EAM (force field) predicts that TiAl₂ (space group #225) has an elastic constant C11 of 41.14 GPa, an elastic constant C12 of 63.43 GPa and an elastic constant C44 of -26.30 GPa.

SevenNet-l3i5 (machine-learned potential) predicts that NiWMoAl (space group #216) has an elastic constant C11 of 171.8 GPa, an elastic constant C12 of 187.5 GPa and an elastic constant C44 of 3.82 GPa.

DFT-PBEsol gives HfSiC₂ (space group #160) (+1% biaxial strain in the (0001) plane) an elastic constant C11 of 274.6 GPa, an elastic constant C12 of 88.45 GPa, an elastic constant C13 of 97.03 GPa, an elastic constant C33 of 357.8 GPa and an elastic constant C44 of -2.67 GPa.